First-principles data

Tl2Cu2ZrS4 (C2/m, monoclinic) by r²SCAN => unit-cell volume 382.1 Å³, number of atoms in the cell 18
Sc3PtO (Pm-3m, cubic) by SCAN => unit-cell volume (5 atoms) 79.30 Å³
Am2Ta2O7 (Fd-3m, cubic) by r²SCAN => unit-cell volume (88 atoms) 1199 Å³
Sr4Pt (P2/m, monoclinic) by HSE06 => unit-cell volume 233.9 Å³, number of atoms in the cell 5
ErMnNi4 (F-43m, cubic) by r²SCAN => unit-cell volume (24 atoms) 320.9 Å³, volume per atom 13.37 Å³
TiRuS3 (Pm) by r2SCAN+rVV10 => unit-cell volume 165.5 Å³, number of formula units Z 2
Ti2PtRe (P4/mmm, tetragonal) by optB86b-vdW => unit-cell volume (4 atoms) 60.52 Å³
CaCu8Zn3 (P3m1, trigonal) by r²SCAN => unit-cell volume (Z = 1) 165.0 Å³